First-principles data

r²SCAN+rVV10 with HSE06 band edges gives Pmc21 AlInN2(010) [wurtzite (10-10)] on a Fm-3m PbTe(100) substrate a VBO (AlInN2 − PbTe) of -1.38 eV.
DFT (r2SCAN) gives rhombohedral Sc3Zn7Al2 (R-3m, rhombohedral) a B_0 of 92 GPa.
r²SCAN+rVV10 predicts that monoclinic CrTiSe4 (P2/m, monoclinic) has a single-crystal elastic constant C44 of 6.1 GPa, a single-crystal elastic constant C55 of 6.1 GPa, a single-crystal elastic constant C66 of 32.5 GPa, a single-crystal elastic constant C15 of 0.5 GPa, a single-crystal elastic constant C25 of -0.2 GPa and a single-crystal elastic constant C35 of 0.1 GPa.
DFT (r2SCAN) predicts that orthorhombic TmZn2 (Imma, orthorhombic) has a formation enthalpy of -0.46 eV per atom.